Calculated properties

[r²SCAN] C14 Laves phase ThMn₂: total magnetic moment per atom = 0.05 μB/atom
[r²SCAN+rVV10] Hg2Be2AuAlTe6 (C2): total magnetic moment per atom = 0.00 μB/atom
[r²SCAN] orthorhombic manganese phosphide: total magnetic moment per atom = 0.00 μB/atom; vs observed: saturation moment per atom = 0.6 μB
[r²SCAN+rVV10] YPd3S4 (Pm-3n): total magnetic moment per atom = 0.00 μB/atom
[r²SCAN] Mg₂Pt₃O₈ (P6₃mc): total magnetic moment per atom = 0.00 μB/atom
[r²SCAN] Zr₅Al₂SiN (I4/mcm) (remark: the magnetic order is undecided): total magnetic moment per atom = 0.09 μB/atom
[r²SCAN+U] NiGeTeO₆ (P3̄1c): total magnetic moment per atom = 0.00 μB/atom
[HISS] Y₂Mn₃NiSi₄ (P4̄m2): total magnetic moment per atom = 1.20 μB/atom
[r²SCAN] TlSn₂SbTe₂ (P3̄m1): total magnetic moment per atom = 0.00 μB/atom
[r²SCAN+rVV10] Tl3Y3NpS8 (R-3m): total magnetic moment per atom = 0.00 μB/atom
[r²SCAN] KLaTaMoO₆ (P1): total magnetic moment per atom = 0.00 μB/atom
[PBEsol+SOC] Sc₂FeCo₃ (R3̄m): total magnetic moment per atom = 0.52 μB/atom
[optB86b-vdW] Cu2MoBr6 (R-3): total magnetic moment per atom = 0.22 μB/atom
[r²SCAN] Ca2FeIr4Ge3 (P-4m2): total magnetic moment per atom = 0.00 μB/atom
[r²SCAN] La₃GaCrS₇ (P6₃): total magnetic moment per atom = 0.00 μB/atom
[LDA] FeC2N2S2 (C2/m), +0.75% uniaxial strain along [100] (remark: not the ground state): total magnetic moment per atom = 0.57 μB/atom
[r²SCAN+rVV10] CeHBrCl (P6̄m2): total magnetic moment per atom = 0.00 μB/atom
[r²SCAN+rVV10] EuIBr (Pnma): total magnetic moment per atom = 2.33 μB/atom
[r²SCAN+U+rVV10] FeUI₆ (C2/m): total magnetic moment per atom = 0.00 μB/atom
[GGA-PBEsol] MnCo3Pd (Imm2), -1.2% biaxial strain in the (010) plane (remark: doubtful): total magnetic moment per atom = 0.52 μB/atom
[r²SCAN+rVV10] NiCo₂Se₆ (C2/m): total magnetic moment per atom = 0.00 μB/atom
[r²SCAN] MgFe₅Rh₆ (Immm): total magnetic moment per atom = 1.88 μB/atom
[r²SCAN+rVV10] Rb₃NaPa₂Te₆ (C2/m): total magnetic moment per atom = 0.00 μB/atom
[r²SCAN] Ti₄Ni₂As₃ (Amm2): total magnetic moment per atom = 0.00 μB/atom